First-principles data

According to PBEsol, TiCuAl (F-43m) has a theoretical density of 4.841 g/cm^3, a mean distance to the closest neighbouring atom of 2.489 Å, an a of 5.748 Å and a mean distance between the titanium site and the 4 closest atoms of 2.489 Å.
At the PBE level, SiAs2O5 (P-42_1m) shows a theoretical density of 2.38 g/cm^3, an energy relative to the most stable decomposition products of 63 meV per atom and a cohesive energy of 5.00 eV per atom.
At the r²SCAN+D3 level, BaSr3SbI5 (Cm) shows a theoretical density of 4.22 g/cm^3.
At the r²SCAN+U level, Na2LiCoF6 (C2/m) shows a theoretical density of 3.38 g/cm^3.
According to r²SCAN+rVV10, Mg7Bi4Te (R-3m) has a theoretical density of 5.73 g/cm^3 and a cohesive energy of 2.52 eV per atom.
At the r2SCAN level, LaAlN2 (I-42d) shows a theoretical density of 5.71 g/cm^3, an energy relative to the most stable decomposition products of 170 meV per atom and a cohesive energy of 5.70 eV per atom.
According to r2SCAN, lead tungsten oxide (I4_1/amd) has a theoretical density of 7.26 g/cm^3, an energy relative to the most stable decomposition products of 53 meV per atom and a cohesive energy of 5.72 eV per atom. Experimentally, PbWO4 (I41/a) has a density of 8.46 g/cm³ (given as specific gravity).
At the PBEsol level, B1 titanium(IV) carbide shows a theoretical density of 5.026 g/cm^3, a mean distance to the closest neighbouring atom of 2.147 Å, an a of 4.293 Å and an average distance between Ti and its 6 nearest neighbours of 2.147 Å. Experiment gives it a density of 4.93 g/cm³ (cubic, 293 K) and a = 4.327 Å (fcc, X-ray diffraction).
According to r²SCAN+U, MgFeF6 (P-1) has a theoretical density of 3.36 g/cm^3 and an energy relative to the most stable decomposition products of 23 meV per atom.
According to r²SCAN+rVV10, KHf3Bi5 (P6_3/mcm) has a theoretical density of 11.46 g/cm^3, a cohesive energy of 3.76 eV per atom and a DOS at the Fermi level of 0.37 per eV per atom.
At the r2SCAN level, Hf2Rh2SiTe (P-4m2) shows a theoretical density of 10.31 g/cm^3 and a cohesive energy of 6.02 eV per atom.
At the r2SCAN level, PtAlSi (Pnma) shows a theoretical density of 8.88 g/cm^3, a cohesive energy of 5.14 eV per atom and a DOS at the Fermi level of 0.29 per eV per atom.
At the PBE level, Y2OS2 (P2_1/c) shows a theoretical density of 4.40 g/cm^3, an energy relative to the most stable decomposition products of 16 meV per atom and a cohesive energy of 6.17 eV per atom.
At the r²SCAN+U level, AgCrO3 (C2/c) shows a theoretical density of 5.14 g/cm^3 and an energy relative to the most stable decomposition products of 103 meV per atom.
At the r2SCAN level, Fe3CoP2 (P21/m) shows a theoretical density of 7.30 g/cm^3, an energy relative to the most stable decomposition products of 8 meV per atom, a cohesive energy of 4.62 eV per atom and a DOS at the Fermi level of 0.27 per eV per atom.
At the r2SCAN level, MAX-phase V2GaN shows a theoretical density of 6.61 g/cm^3, an energy relative to the most stable decomposition products of -4 meV per atom, a cohesive energy of 5.11 eV per atom and a DOS at the Fermi level of 0.68 per eV per atom.
At the r²SCAN+U level, CsCuFeF6 (C2/c) shows a theoretical density of 4.32 g/cm^3 and an energy relative to the most stable decomposition products of -12 meV per atom.
According to r²SCAN+rVV10, TlC3F (R-3m) has a theoretical density of 5.42 g/cm^3, an energy relative to the most stable decomposition products of 41 meV per atom, a cohesive energy of 5.99 eV per atom and a DOS at the Fermi level of 0.00 per eV per atom.
At the r2SCAN level, Li2FeTeO6 (Pc) shows a theoretical density of 4.79 g/cm^3 and a cohesive energy of 4.30 eV per atom.
According to r2SCAN, Ca2LaRu (Pnma) has a theoretical density of 4.25 g/cm^3 and a cohesive energy of 3.75 eV per atom.
According to r2SCAN, Ba2WO5 (Pnma) has a theoretical density of 7.28 g/cm^3, an energy relative to the most stable decomposition products of -23 meV per atom and a cohesive energy of 6.23 eV per atom.
At the r²SCAN+rVV10 level, strontium metatantalate (P-31m) shows a theoretical density of 7.08 g/cm^3, an energy relative to the most stable decomposition products of 48 meV per atom and a cohesive energy of 7.26 eV per atom.
According to r2SCAN, CaIr4Be2Zn2 (I4/mmm) has a theoretical density of 12.00 g/cm^3, a cohesive energy of 4.86 eV per atom and a DOS at the Fermi level of 0.607 per eV per atom.
At the r2SCAN level, CsTlHfO3 (Ama2) shows a theoretical density of 7.73 g/cm^3 and a cohesive energy of 5.33 eV per atom.